DFT results

With HSE, we obtain for MgTaPt6 in P4/mmm a unit cell volume (8 atoms) of 122.2 Å³ and a volume per atom of 15.27 Å³.
Calculations on cubic BZO in Pm-3m with AM05 yield a cell volume V of 73.38 Å³ and a number of atoms in the cell of 5.
Calculations on ThI2Cl2 in I4_1md with r2SCAN+rVV10 yield a volume of the conventional unit cell (Z = 4) of 674.4 Å³.
Calculations on LiBaAsP6 in R3 with r²SCAN yield a volume of the unit cell (hexagonal axes) of 819.7 Å³ and a number of formula units Z of 3.
Calculations on NaTaH6 in P4/nbm with GGA-PBE yield a volume of the unit cell (16 atoms) of 128.8 Å³ and a volume per atom of 8.050 Å³.
Calculations on La2Zn6Ge3 in P-62m with vdW-DF2 yield a unit cell volume (11 atoms) of 236.6 Å³ and a volume per atom of 21.51 Å³.
With PET-OMAD-S (machine-learned potential), we obtain for SrAuCuSi2 in I-4m2 a unit-cell volume (Z = 2) of 180.9 Å³.
With r2SCAN+rVV10, we obtain for TeS in P3221 a unit-cell volume (6 atoms) of 171.7 Å³.
Calculations on Pb2Sn2MgS5 in R3m with GGA-PBEsol yield a unit cell volume (hexagonal axes, 30 atoms) of 699.2 Å³.
With r²SCAN, we obtain for Mg3RhCu in Cmcm a volume of the unit cell of 324.4 Å³ and a number of atoms in the cell of 20.
With GGA-PBE, we obtain for Fe6SiP2 in P-62m a unit cell volume (Z = 1) of 102.4 Å³.
Calculations on thortveitite (scandium disilicate) with r²SCAN yield a unit cell volume of 253.0 Å³ and a number of formula units Z of 2.
Calculations on 6H-zinc sulphide with GGA-PBE yield a unit-cell volume of 242.6 Å³ and a number of formula units Z of 6.
With GGA-PBEsol, we obtain for LiMgBi in P4/nmm a unit-cell volume of 136.4 Å³, a number of atoms in the cell of 6 and a volume per atom of 22.74 Å³.
Calculations on Pt2Cu3 in R-3m with MEAM (force field) yield a cell volume V (hexagonal axes, 15 atoms) of 202.2 Å³ and a volume per atom of 13.48 Å³.
With PET-OMat-S (machine-learned potential), we obtain for KRuMnAs2 in I-4m2 a unit cell volume (Z = 2) of 216.4 Å³.
Calculations on Zr4PN3 in Pm-3m with GGA-PBEsol yield a unit cell volume of 107.6 Å³, a number of atoms in the cell of 8 and a volume per atom of 13.45 Å³.
With AM05, we obtain for neptunium diboride in P6/mmm a cell volume V (Z = 1) of 30.86 Å³ and a volume per atom of 10.29 Å³.
Calculations on Al6SbAs5 in P3m1 with PET-OMat-S (machine-learned potential) yield a unit cell volume of 295.2 Å³ and a number of atoms in the cell of 12.
Calculations on CsAsS2O8 in P1 with r2SCAN+rVV10 yield a volume of the conventional unit cell of 198.5 Å³ and a number of atoms in the cell of 12.
Calculations on KAgCeF6 in P-3 with r²SCAN yield a volume of the unit cell (18 atoms) of 267.8 Å³.
With HSE, we obtain for RbNCO in R3m a unit cell volume (hexagonal axes, 12 atoms) of 281.3 Å³ and a volume per atom of 23.44 Å³.
Calculations on NbIr2Pt in P4/mmm with GGA-PBEsol yield a volume of the conventional unit cell (4 atoms) of 59.40 Å³.
Calculations on Pr3Pt4 in R-3 with r²SCAN yield a unit cell volume (hexagonal axes) of 958.4 Å³ and a number of atoms in the cell of 42.